Computed values

When Mn2CrI3Br4 [C2/m, #12] is calculated with r2SCAN+rVV10, the magnetic moment is 13.0 μB per formula unit. When LaTiGe3 [P63/mmc, #194] is calculated with r²SCAN, the total magnetic moment is 0.00 μB per formula unit.